Simulation summary

Crystal; Symmetry; Case; Method; Result
tetragonal IrCrTa₂; P4/mmm, tetragonal; -1.2% biaxial strain in the (001) plane; PET-OMAD-S (machine-learned potential); lowest zone-centre optic mode frequency (negative when imaginary) 106.2 cm⁻¹
cubic PbSe₂ (lead diselenide); Pa3̄, cubic; -; HSE06; lowest zone-centre optic mode frequency (negative when imaginary) 17.41 cm⁻¹
TiS₂ (titanium disulphide); -; 2D slab, +2% biaxial strain in its plane; SevenNet-l3i5 (machine-learned potential); lowest zone-centre optic mode frequency (negative when imaginary) 136.7 cm⁻¹
TaRuCo2; P4/mmm; +2.4% uniaxial strain along [100], other dimensions held; GGA-PBEsol; lowest zone-centre optic mode frequency (negative when imaginary) 137.1 cm⁻¹
monoclinic Ca₃PF₃; P2₁/m, monoclinic; -; HSE06; lowest zone-centre optic mode frequency (negative when imaginary) -110.2 cm⁻¹
tetragonal ZnCo₄; I4/m, tetragonal; at 8 GPa; GGA-PBEsol; lowest zone-centre optic mode frequency (negative when imaginary) 192.1 cm⁻¹
orthorhombic AlB₃P₂Sb₂; Cmm2, orthorhombic; at 12 GPa; LDA; lowest zone-centre optic mode frequency (negative when imaginary) 93.81 cm⁻¹
hexagonal Ta₂GeC; P6₃/mmc, hexagonal; -; HSE06; lowest zone-centre optic mode frequency (negative when imaginary) 79.89 cm⁻¹
monoclinic AsS₂; C2/m, monoclinic; -; HSE06+D3(BJ); lowest zone-centre optic mode frequency (negative when imaginary) -125.5 cm⁻¹
Pt2CdGa; P4/mmm; -; GGA-PBEsol; "lowest zone-centre optic mode frequency (negative when imaginary) 59.82 cm⁻¹; e-ph resistivity at 300 K (I ∥ ab) 7.176 μΩ cm; phonon-limited electrical resistivity ρc at 300 K 5.376 μΩ cm; λep 0.264; electron MFP at 300 K 23.45 nm"
trigonal Ga₂Cu₂CaSr; P3̄m1, trigonal; -; r²SCAN; lowest zone-centre optic mode frequency (negative when imaginary) 79.45 cm⁻¹
rhombohedral Ta₂BaAs₂O₁₁; R3̄m, rhombohedral; -2.4% biaxial strain in the (11-20) plane; r²SCAN; "lowest zone-centre optic mode frequency (negative when imaginary) -102.1 cm⁻¹; average high-frequency dielectric constant 3.649; directionally averaged long-wavelength refractive index 1.910"
A15 AuV₃; Pm3̄n, cubic; -1.2% biaxial strain in the (001) plane; HSE06; lowest zone-centre optic mode frequency (negative when imaginary) 97.39 cm⁻¹
Sr2NiSi3; Pmm2; -; GGA-PBEsol; "lowest zone-centre optic mode frequency (negative when imaginary) 99.28 cm⁻¹; λep 0.272; electron MFP at 300 K 7.946 nm"
trigonal In₂Al₂PBi₃; P3m1, trigonal; -; SOGGA; lowest zone-centre optic mode frequency (negative when imaginary) 19.28 cm⁻¹
tetragonal NiPdZrSi₂; I4̄m2, tetragonal; -; SevenNet-0 (machine-learned potential); lowest zone-centre optic mode frequency (negative when imaginary) 116.9 cm⁻¹